DFT results

Pt(SO4)2 (C2/m), holes
functional: r²SCAN+SOC
remark: The holes are so heavy that they may hop rather than move in bands, which the calculation assumes
600 K Seebeck coefficient when doped to 1e+18 carriers per cubic centimeter: 803 uV/K
600 K Seebeck coefficient when doped to 1e+19 carriers per cubic centimeter: 605 uV/K
600 K Seebeck coefficient when doped to 1e+20 carriers per cubic centimeter: 406 uV/K
600 K Seebeck coefficient when doped to 1e+21 carriers per cubic centimeter: 203 uV/K

VSiC<sub>2</sub> (R3m, #160), on the lattice of MoSiC2
functional: r2SCAN meta-GGA
DOS within ~0.2 eV of E<sub>F</sub>: 0.544 states/eV per atom
mean Fermi velocity ⟨v<sub>F</sub>⟩: 2.346 10⁵ m/s
intraband plasma frequency ω<sub>p</sub> (isotropic average): 3.001 eV
Drude plasma frequency for light polarized in the basal plane: 2.946 eV
free-carrier plasma energy in the c direction: 3.110 eV
(ρλ)_avg over directions: 15.30 10⁻¹⁶ Ω m²

ScSb<sub>2</sub>Se<sub>4</sub>Br (C2/m, #12)
functional: GGA-PBEsol
ΔH<sub>f</sub>: -0.8 eV atom⁻¹

Tl2SrSe2 (R-3m)
functional: HSE06+D3
net spin moment: 0.0 Bohr magnetons per atom

Cd<sub>4</sub>OS<sub>3</sub>(110) surface (Pmn2<sub>1</sub>, #31), top layer CdO, then Cd, from the bulk band edges
functional: r2SCAN meta-GGA
surface EA: 4.8 eV

Zn<sub>2</sub>InTaN<sub>4</sub> (Pmn2<sub>1</sub>, #31)
functional: r2SCAN meta-GGA
conduction-band Fröhlich electron–phonon coupling constant: 0.840
binding energy of the electron polaron: 59 meV
polaron-renormalized electron effective mass: 0.64 m_e
Fröhlich α (holes): 1.34
E<sub>bind</sub> of the hole polaron: 95 meV
m<sub>pol</sub> (holes): 1.8 m_e

AuS (C2/m, #12)
functional: HSE06+SOC
ratio of electrical conductivity to relaxation time along the highest-conductivity axis at 600 K without doping: 0.00093 ×10¹⁸ per Ω m s
ratio of electrical conductivity to relaxation time along the highest-conductivity axis at 900 K without doping: 0.041 ×10¹⁸ per Ω m s
electrical conductivity divided by relaxation time (undoped, second-best conducting axis, 600 K): 0.00078 ×10¹⁸ per Ω m s
electrical conductivity divided by relaxation time (undoped, second-best conducting axis, 900 K): 0.036 ×10¹⁸ per Ω m s
undoped electrical conductivity over relaxation time along the third principal axis at 600 K: 0.00016 ×10¹⁸ per Ω m s
undoped electrical conductivity over relaxation time along the third principal axis at 900 K: 0.0090 ×10¹⁸ per Ω m s

Mg<sub>3</sub>Ag<sub>3</sub>Al<sub>2</sub> (Immm, #71)
functional: r2SCAN meta-GGA
400–700 nm absorption cross section per volume of a sphere in water in the small-particle limit: 8.5 μm²/μm³
700–1350 nm absorption cross section per volume of a sphere in water in the small-particle limit: 2.2 μm²/μm³

AgIn<sub>3</sub> (Pm-3m, #221)
functional: r2SCAN meta-GGA
Drude plasma energy ħΩ_p: 6.71 eV
root-mean-square Fermi velocity: 11.1 ×10⁵ m/s
ρλ: 12.8 ×10⁻¹⁶ Ω m²

ordered Ga<sub>0.75</sub>Al<sub>0.25</sub>Sb (P-43m, #215), Mg<sub>Ga</sub> center
functional: HSE06 hybrid DFT
E(0/-1) - E<sub>VBM</sub>: 0.02 eV
E<sub>CBM</sub> - E(0/-1): 1.04 eV

P4/nmm NdOBr (001) with an Im-3m Nb (100) overlayer
functional: r²SCAN+rVV10
shortest film–substrate distance: 2.75 Å
potential step due to the interface dipole: 0.519 eV

C7H7BrN2O (P-1)
functional: r²SCAN+rVV10
B/G ratio: 2.62
speed of longitudinal sound waves: 3.36 km s⁻¹
transverse acoustic velocity: 1.69 km s⁻¹
Debye sound velocity v<sub>D</sub>: 1.89 km s⁻¹
characteristic Debye temperature Θ: 259 K
κ<sub>min</sub>: 0.79 W/m·K

TlAs2O6 (P-31m), at 600 K
functional: r2SCAN meta-GGA
median velocity of phonons carrying heat along the best-conducting direction: 2.1 km s⁻¹
median τ of heat-carrying phonons along the κ<sub>max</sub> direction: 1.6 ps

In8PAs7 (Pm)
functional: r2SCAN meta-GGA
lattice parameter a: 7.448 Å
b: 4.303 Å
lattice parameter c: 14.26 Å

Y<sub>4</sub>BiS<sub>2</sub> (Cmcm, #63)
functional: r²SCAN+rVV10
remark: metallic, and in good metals electrons carry most of the heat
B/G ratio: 1.99
speed of longitudinal sound waves: 4.75 km s⁻¹
transverse acoustic velocity: 2.60 km s⁻¹
Debye sound velocity v<sub>D</sub>: 2.90 km s⁻¹
characteristic Debye temperature Θ: 295 K
κ<sub>min</sub>: 0.65 W/m·K

Ba<sub>2</sub>CuAl<sub>2</sub> (R-3m, #166)
functional: GGA-PBEsol
ΔH<sub>f</sub>: -0.2 eV atom⁻¹

Y2VGa6 (P-3m1)
functional: r2SCAN meta-GGA
gallium 4p occupation number per atom: 2.1
occupied Ga 4p band centre relative to E<sub>F</sub>: -3.47 eV

BeGeW<sub>2</sub>Te<sub>6</sub> (P1, #1)
functional: r²SCAN+rVV10
cell volume per atom: 26 Å3/atom

CaMg<sub>14</sub>NiO<sub>16</sub> (P4/mmm, #123)
functional: r²SCAN+U
shortest Mg–O bond length: 2.00 Å
shortest Ni–O bond length: 2.11 Å
shortest Ca–O bond length: 2.13 Å

Sr<sub>2</sub>MgRhO<sub>6</sub>(110) surface (I4/m, #87), top layer Sr<sub>2</sub>O<sub>2</sub>, then O, from the bulk band edges
functional: r2SCAN meta-GGA
surface EA: 4.2 eV

Y<sub>5</sub>Ag<sub>4</sub>In (P4/mmm, #123)
functional: r2SCAN meta-GGA
indium electric field gradient (V<sub>zz</sub>): -7.33 ×10²¹ V/m²
asymmetry parameter η of the In EFG tensor: 0.00
magnitude of the In quadrupole coupling constant: 137 MHz
highest NQR transition frequency for In: 22.8 MHz

Sr2Al3O6F (P-1)
functional: r2SCAN meta-GGA
E_above_hull: 0.0 meV atom⁻¹
cohesive energy: 6.14 eV atom⁻¹
mass per unit volume: 3.74 g/cm3

Al<sub>8</sub>C<sub>2</sub>S<sub>7</sub>O (Cm, #8), -1.5% biaxial strain in the (010) plane
functional: HSE06 hybrid DFT
cell volume per atom: 18 Å3/atom

Pm-3m SrMg(100) on Pm-3m Ti3AlN(100)
functional: r²SCAN+rVV10
work per unit area to separate the interface into two free surfaces: 1.98 J m-2
shortest film–substrate distance: 2.91 Å
contact potential difference: -0.700 eV